HSE06 hybrid DFT predicts that Zr6C2N (P-31m) (remark: without LO-TO splitting) has a highest phonon wavenumber at q = 0 (without LO–TO splitting) of 594 cm⁻¹. r2SCAN meta-GGA predicts that Li3AsSe3S (Cm) (on the lattice of Li3SbSe3S) (remark: without LO-TO splitting) has a highest phonon wavenumber at q = 0 (without LO–TO splitting) of 373 cm⁻¹.